hexagonal Laves phase VBe2; r²SCAN; largest sphere-integrated spin magnetic moment 0.71 μB; avg. spin splitting (VBM − 1 eV to VBM) 0.025 eV; avg. spin splitting (CBM to CBM + 1 eV) 0.049 eV; highest degree of spin polarisation of an electric current 0.0 %; ΔE (lowest non-altermagnetic order minus lowest altermagnetic order) -5.6 meV per magnetic atom
CuTi2Sb2P [#8]; r²SCAN; D_calc 6.615 g/cc; avg. NN distance r_NN 2.630 Å; length of lattice vector a 7.397 Å; unit-cell edge length b 7.216 Å; cell length c 8.943 Å; conventional unit cell angle β 114.1 degrees
Zn4Se3S [#215]; r²SCAN; ΔE_f -0.88 eV/atom
SnS/Bi2Te2S vdW heterojunction; r²SCAN+rVV10 (remark: unreliable, as it has next to no gap); areal binding energy 17.87 meV Å⁻²; vertical distance between the layers 3.408 Å; potential step due to the interface dipole -0.061 eV
Cu2MgSiS4 [#31], substitutional cobalt on the magnesium site; r²SCAN with HSE06 band edges; E(0/-) - E_VBM 1.91 eV; E_CBM - E(0/-) 1.15 eV
La2SbSe5 [#55]; HSE06; calculated band gap including spin-orbit coupling 0.00 eV
ErAg2In [Fm-3m]; r²SCAN; electron occupation of the 5d subshell per erbium atom 2.3; normalized first moment of the occupied Er 5d projected density of states about E_F -2.45 eV; electron occupation of the 4d subshell per silver atom 9.7; normalized first moment of the occupied Ag 4d projected density of states about E_F -5.33 eV; electron occupation of the 5s subshell per indium atom 1.2; normalized first moment of the occupied In 5s projected density of states about E_F -6.11 eV
Na2BaSiO4 [#11]; r²SCAN; D_calc 3.96 g/cc; signed distance to the hull of all other phases (positive above) 21 meV per atom; cohesive energy per atom 5.22 eV/atom